Simulation summary

compound	symmetry	case	functional	Λ_median of heat-carrying phonons [nm]	median group velocity v_g of the heat carriers [km s⁻¹]	median heat-carrier lifetime [ps]
Ca₄P₂Te	Fd3̄m, #227	at T = 300 K	r²SCAN+rVV10	22	2.3	11
Mg₂SnSiAs₄	I4̄, #82	at T = 300 K	r²SCAN+rVV10	220	2.4	78
SmNbO4	C2/c	at 300 K	r2SCAN meta-GGA	15	2.9	4.5
CuZn₂(PO₄)₂	P1̄, #2	at T = 300 K	r2SCAN meta-GGA	48	3.0	12
C3A	I4/mmm, #139	at T = 300 K	r2SCAN meta-GGA	5.7	4.5	1.8
SrGe₄O₉	P321, #150	at T = 300 K	r2SCAN meta-GGA	3.8	1.8	2.3
Rb₆OTe₂	P3̄m1, #164	at T = 300 K	r²SCAN+rVV10	7.7	1.5	5.0
Sr₃(BO₃)P	P6₃/mmc, #194	at T = 600 K	r2SCAN meta-GGA	20	2.8	4.5
HfGe2	Cmcm	at 600 K	r2SCAN meta-GGA	13	2.4	5.1
cobalt metal	Fm3̄m, #225	at T = 300 K	r2SCAN meta-GGA	31	2.7	8.6
CuMg₂V₂O₈	P2₁/c, #14	at T = 600 K	r2SCAN meta-GGA	23	3.7	4.8
C49 titanium disilicide	Cmcm, #63	at T = 600 K	r2SCAN meta-GGA	15	3.8	4.1
Ti₂Pd₃	Cmcm, #63	at T = 600 K	r2SCAN meta-GGA	3.1	1.9	1.7
americium diiodide	P2₁/c, #14	at T = 300 K	r²SCAN+rVV10	16	1.2	11
Al₂SiTe	I4̄2d, #122	at T = 300 K	r²SCAN+rVV10	190	2.6	76
RhSbS	P2₁3, #198	at T = 300 K	r2SCAN meta-GGA	120	2.9	39
CsTi2Cl7	P2/c	at 600 K	r²SCAN+U+rVV10	5.8	1.8	3.3
AcSI	R3̄m, #166	at T = 300 K	r²SCAN+rVV10	31	1.4	21
Ag2MgGeS4	I-4	at 300 K	r2SCAN meta-GGA	6.9	1.5	4.7
Zn₂SiF₈	C2/m, #12	at T = 300 K	r2SCAN meta-GGA	16	2.5	4.3
K2MnTe2	Ibam	at 300 K	r²SCAN+rVV10	22	1.4	12
Ba3PtSe2	Immm	at 600 K	r²SCAN+rVV10	13	1.5	8.2
ilmenite-type TiSnO3	R-3	at 600 K	r²SCAN+rVV10	64	3.0	20
vanadium(II) sulfide	P6₃/mmc, #194	at T = 600 K	r2SCAN meta-GGA	29	3.6	7.1
Ni₃Mo₂O₈(TeO₃)	C2/m, #12	at T = 300 K	r²SCAN+U	45	2.8	14
Sr₆CoRu₂O₁₂	C2/m, #12	at T = 300 K	r²SCAN+U	26	3.1	8.5
YSb₃S₆	P2₁/m, #11	at T = 300 K	r²SCAN+rVV10	25	2.1	12
BaUP2S8	P42/mbc	at 600 K	r²SCAN+rVV10	23	1.8	10
scandium sesquiselenide	R3̄m, #166	at T = 300 K	r²SCAN+rVV10	29	2.3	12
Zr₃Ni₄Bi₄	I4̄2m, #121	at T = 300 K	r2SCAN meta-GGA	99	2.2	43
Mg₄GeSi	P4/mmm, #123	at T = 300 K	r2SCAN meta-GGA	22	3.3	6.4
La₂NiTiO₆	P2₁/c, #14	at T = 300 K	r²SCAN+U	74	3.2	15